Simulation summary

formula & space group & method & remark & magnetic moment [μB per formula unit] \\
\hline
rubidium cadmium scandium fluoride (Rb₂Cd₃ScF₁₂) & R3̄m & r2SCAN & - & 0.96 \\
MnCu₃Au₄ intermetallic & Pmma & r2SCAN & - & 4.31 \\
Pu₂Ni₂Sn intermetallic & P4/mbm & r2SCAN & not the ground state & 10.20 \\
Tl2Ce2MnSe6 & C2/m & r2SCAN+rVV10 & - & 5.00 \\
Mg₄Hf₃Zr₉C₃N₁₃ & R3m & r2SCAN & - & 0.00 \\
rubidium copper manganese telluride (RbCuMnTe₂) & I4̄m2 & LDA & other calculations of this phase find no net moment & 5.00 \\
zinc manganese oxide (Zn₂MnO₃) & Cmc2₁ & r2SCAN & - & 0.00 \\
iron rhodium germanide (Fe₂Rh₃Ge) & P3̄m1 & MS1 & another spin order may be lower & 8.02 \\
Cs2Cu3NiF10 & C2/m & r2SCAN+U & - & 1.00 \\
Mn₂SeTe & P6̄m2 & LDA & - & 0.00 \\
W2Os5BeB2 & P4/mbm & r2SCAN & - & 0.00 \\
NO₂Cl (nitryl chloride) & Pmmn & optB86b-vdW & - & 0.00 \\
(CH7N4)2(C3H2N8) & P21 & r2SCAN & - & 0.00 \\
Mg3Pt5O12 & Immm & r2SCAN & - & 0.00 \\
potassium barium oxide (K₅Ba₃O₃) & P4/nmm & r2SCAN & the magnetic order is undecided & 0.34 \\
LiAuPo & P63/mmc & r2SCAN+rVV10 & - & 0.00 \\